Simulation summary

Calculations on CaCu3Fe2Sb2O12 [Pn-3] (at 600 K) with r2SCAN+U yield a phononic part of the thermal conductivity of 4.2 W/(m·K), a κ<sub>lat</sub> without phonon-isotope scattering of 4.2 W/(m·K), a lattice thermal conductivity at a grain size of 100 nm of 3.3 W/(m·K), a thermal diffusivity due to phonons of 1.1 mm²/s, an isochoric volumetric heat capacity of 3.64 MJ/(m³ K) and a heat-capacity-weighted anharmonic phonon linewidth as a percentage of frequency of 3.8.

Calculations on YTeBr [Pmmn] (-1% biaxial strain in the (001) plane) with HSE06+D3 (remark: without LO-TO splitting) yield a highest-frequency Γ mode without LO–TO splitting of 203 1/cm.

With r2SCAN+rVV10, we obtain for AsHgK [P6<sub>3</sub>/mmc] an ε<sub>2</sub>^inter(3 eV) of 14 and an ε<sub>2</sub>^inter(5 eV) of 4.2.

Calculations on Cr<sub>2</sub>TiW [Fm-3m] with DFT-r2SCAN yield a net spin moment of 0.44 Bohr magnetons per atom.

Calculations on CeRu2Al10 [Cmcm] with DFT-r2SCAN yield an Al 3p orbital occupancy per atom of 2.1 and a centroid of the occupied Al 3p PDOS (E<sub>F</sub> = 0) of -3.95 eV.

Calculations on MoNbO<sub>4</sub> [Cmmm] with r2SCAN+U yield an electron DOS mass m<sub>de</sub> of 1.1 m_e, a conduction-band effective DOS at 300 K of 2.8e+19 cm⁻³, an energy separation to the next conduction band of the same spin of 0.72 eV, a valence-band hole effective mass of 2.0 m_e, a density-of-states mass m<sub>d</sub>* for holes of 3.5 m_e and an effective valence band density of states (300 K) of 1.6e+20 cm⁻³.

Calculations on AcHNiSb [P3m1] with DFT-r2SCAN yield a free-carrier plasma frequency of 3.71 eV, a square root of the mean-square Fermi velocity of 4.81 ×10⁵ m/s, a resistivity–mean free path product (ρλ) of 18.1 ×10⁻¹⁶ Ω m², a smallest intraband plasma frequency of 3.50 eV, a max. plasma freq. of 4.09 eV and a resistivity × MFP along the best axis of 15.0 ×10⁻¹⁶ Ω m².

With r2SCAN with spin–orbit coupling, we obtain for hole transport in orthorhombic GeN<sub>2</sub>Zn an absolute Seebeck coefficient S(T = 300 K) at doping level N = 1e+18 cm⁻³ of 568 μV/K, an absolute Seebeck coefficient S(T = 300 K) at doping level N = 1e+19 cm⁻³ of 373 μV/K, an absolute Seebeck coefficient S(T = 300 K) at doping level N = 1e+20 cm⁻³ of 201 μV/K and an absolute Seebeck coefficient S(T = 300 K) at doping level N = 1e+21 cm⁻³ of 87 μV/K.

Calculations on MgNiCl4 [Imma] with r2SCAN+U shifted to the HSE06 gap yield a refractive index along the a axis at 589 nm of 1.83, a n (E ∥ b, λ = 589 nm) of 1.80 and a refractive index at 589 nm for light polarized along c of 1.81.

With DFT-HSE06, we obtain for O<sub>2</sub>Zn(001) surface [Pa-3] (d<sub>slab</sub> = 4.9 Å) a calculated min. direct gap of 4.157 eV.

Calculations on C<sub>32</sub>H<sub>22</sub>CuN<sub>8</sub>O<sub>4</sub>S<sub>4</sub> [P1] with r2SCAN+rVV10 yield a Cu 3d orbital occupancy per atom of 9.5, an occupied Cu 3d band center relative to the valence band maximum of -3.02 eV, a C 2p orbital occupancy per atom of 2.5, an occupied C 2p band center relative to the valence band maximum of -6.23 eV, an O 2p orbital occupancy per atom of 4.3 and an occupied O 2p band center relative to the valence band maximum of -5.12 eV.

With DFT-r2SCAN, we obtain for In<sub>4</sub>Pd<sub>3</sub>Pt [R-3m] a bulk modulus B<sub>0</sub> of 139 GPa.

With DFT-r2SCAN, we obtain for CuMgPd [Cm] an ε′(633 nm) of -9.1 and an Im(ε) at 633 nm of 13.

Calculations on NiCO3 [R-3c] with r2SCAN+U yield a Ni 3d orbital occupancy per atom of 8.2, an occupied Ni 3d band center relative to the valence band maximum of -2.40 eV, a C 2p orbital occupancy per atom of 1.4, an occupied C 2p band center relative to the valence band maximum of -6.54 eV, an O 2p orbital occupancy per atom of 4.8 and an occupied O 2p band center relative to the valence band maximum of -3.77 eV.

With r2SCAN+rVV10, we obtain for CsAcHfS4 [P21/m] a cell volume per atom of 32.4 Å3/atom.

Calculations on FePd2Pt [P21/m] with DFT-HSE06 yield a calculated band gap E<sub>g</sub> of 0.00 eV.

Calculations on hole transport in Al<sub>2</sub>O<sub>3</sub> [Pbcn] with HSE06 with spin–orbit coupling yield an absolute Seebeck coefficient S(T = 300 K) at doping level N = 1e+18 cm⁻³ of 618 μV/K, an absolute Seebeck coefficient S(T = 300 K) at doping level N = 1e+19 cm⁻³ of 422 μV/K, an absolute Seebeck coefficient S(T = 300 K) at doping level N = 1e+20 cm⁻³ of 237 μV/K and an absolute Seebeck coefficient S(T = 300 K) at doping level N = 1e+21 cm⁻³ of 115 μV/K.

With r2SCAN+rVV10 shifted to the HSE06 gap, we obtain for Ag<sub>2</sub>GeHgSSe<sub>3</sub> [Cm] a calculated absorption edge offset above E<sub>g</sub> of 0.05 eV, an absorption threshold for vertical transitions at α = 10 μm⁻¹ of 1.95 eV, an optical absorption coefficient for vertical transitions at a wavelength of 589 nm of 11 per μm and an ideal solar cell efficiency for a 0.5 μm thick absorber with direct absorption only of 25.4 %.

With r2SCAN+U, we obtain for Au<sub>2</sub>GaNiO<sub>6</sub> [C2/c] (T = 300 K) a force from third-order IFCs as % of that from second-order IFCs at classical thermal displacements of 13, a four-phonon scattering as a percentage of all scattering of heat-carrying phonons of 4 and a percentage of lattice thermal conductivity from wave-like tunnelling of 2.

With the study of a defect in HSE06 (with r2SCAN's lattice and size correction), we obtain for an O monovacancy in Cd<sub>2</sub>GaLiO<sub>4</sub> [Pc] a HSE06 donor ionization energy of 0.86 eV and a HSE06-calculated depth of the deepest anion vacancy defect level, measured from the nearer of the VBM and CBM of 0.86 eV.

Calculations on AsF<sub>7</sub>Zn [Imma] with DFT-r2SCAN yield an average electron effective mass of 0.72 m_e.

Calculations on MnPt<sub>4</sub>Zn [P4/mmm] with DFT-HSE06 (remark: not the ground state) yield a DOS within ~0.2 eV of E<sub>F</sub> of 0.321 states/eV per atom, a DOS spin polarization near E<sub>F</sub> of -0.88 %, an arithmetic mean of the Voigt and Reuss shear moduli of 77.91 GPa, a Hill-averaged Young's modulus of 207.5 GPa, an elastic stiffness coefficient c<sub>11</sub> of 379.3 GPa and an elastic stiffness coefficient c<sub>12</sub> of 82.77 GPa.

Calculations on amorphous Ta52Zn19Ti17Ge12 oxide with r2SCAN+rVV10 (remark: a learned potential made the glass; this method failed its lab check; its conductivities tend to be low) yield a κ<sub>AF</sub> at 100 K of 0.377 W/(m·K), a κ<sub>AF</sub> at 150 K of 0.513 W/(m·K), a κ<sub>AF</sub> at 200 K of 0.612 W/(m·K), a κ<sub>AF</sub> at 250 K of 0.684 W/(m·K), a κ<sub>AF</sub> at 400 K of 0.807 W/(m·K) and a κ<sub>AF</sub> at 500 K of 0.847 W/(m·K).

With DFT-r2SCAN, we obtain for Au<sub>4</sub>CaGaZn<sub>2</sub> [R-3m] a bare intraband plasma frequency ħω_p of 6.43 eV, an unscreened plasma energy (minimum over polarisation directions) of 5.17 eV, an energy of the lowest-lying plasmon of 11.30 eV, a plasmonic quality factor −ε<sub>1</sub>/ε<sub>2</sub> at 633 nm of 0.67, an α<sub>s</sub> (opaque sample) of 25 % and a T<sub>vis</sub> of a 10 nm film of 22 %.